Calculations on RhAlSi in Pnma, orthorhombic with r2SCAN yield a cell volume per atom of 14.4 Å^3/atom.
With revPBE, we obtain for a (100) film of Fe3C (about 8 Å thick, with Os for the outermost Fe) a net magnetization of 1.27 μ_B/atom.
Calculations on Ca2Sn3O8 in C2/m, monoclinic with r2SCAN yield a cell volume per atom of 13.8 Å^3/atom.
Calculations on BaNiSn3 in Pm-3m, cubic with r2SCAN+rVV10 yield a ΔHf of -0.24 eV/atom.
With r2SCAN linear response, Monte Carlo, we obtain for Ba3FeSbO7 in I4mm, tetragonal a T_N (linear response) of 295 K.
Calculations on Ba2CaN2 in I4/mmm with PBE+D4 yield a ΔHf of -0.40 eV/atom.
Calculations on ThRh2B2 in I4/mmm, tetragonal with r2SCAN yield an electrical resistivity due to phonon scattering at room temperature along the least resistive direction of 7.44 μΩ cm, a resistivity anisotropy ρ_max/ρ_min of 3.36, a phonon-limited resistivity at 77 K from the Ziman formula (r2SCAN) of 2.12 μΩ cm, a r2SCAN relative temperature coefficient of the electron-phonon resistivity, d(ln ρ)/dT, at room temperature of 0.393 % per K, an electron transport lifetime τtr at room temperature (Drude model, r2SCAN) of 16.4 fs and a Drude plasma frequency calculated with r2SCAN of 4.62 eV.
Calculations on AgCuAl3 in P3m1, trigonal with PBE yield a mean density of states in a window of roughly ±0.2 eV centred on EF of 0.283 states/eV per atom.
Calculations on LaPtGe in I41md, tetragonal with r2SCAN yield a theoretical density of 9.76 g/cm3, a decomposition energy ΔEd (compound minus competing phases) of -68 meV/atom, a cohesive energy of the solid of 5.70 eV/atom and a density of states at the Fermi level of 0.55 per eV per atom.
With r2SCAN+rVV10, we obtain for CuAs2O3Cl in P6mm, hexagonal a net magnetization of 0.00 μ_B/atom.
With PET-OMat-S+D3(BJ) (machine-learned potential), we obtain for InAl2NAs2 in I-4m2, tetragonal a lowest zone-center optical phonon frequency (negative if imaginary) of 52.86 cm⁻¹.
Calculations on Mg3CdAg4 in Im-3m, cubic with PET-OMAD-S (machine-learned potential) yield a K0 of 73 GPa.